DFT results

According to r2SCAN+rVV10, EuHI (#129) has a unit cell volume of 147.5 Å³ and a number of atoms in the cell of 6.

According to r2SCAN, Sn2GeSiO8 (#10) has a unit cell volume of 123.1 Å³, a number of formula units Z of 1 and a volume per atom of 10.26 Å³.